When hexagonal Ti₂In₂N (titanium indium nitride) (P6₃/mmc) (double counting: fixed, bands: pbesol, kelvin: 600) is calculated with PBEsol+DMFT at 600 K with a fixed double counting, the magnetic-ion character at the poorer band edge in DMFT, set to 0 if gapless or if a wide band determines the gap is 0.00 % and the electronic heat capacity coefficient by DMFT is 8.15 mJ/(mol K²).

When orthorhombic PdGe₂ (palladium germanide) (Pnnm) is calculated with r²SCAN, the convex hull distance ΔE_hull is 103 meV atom⁻¹, the cohesive energy (E_coh) is 4.13 eV atom⁻¹, the DOS at EF is 0.34 per eV per atom, the unrenormalised electronic heat capacity coefficient is 2.43 mJ/(mol K²) and the density is 7.92 g/cc.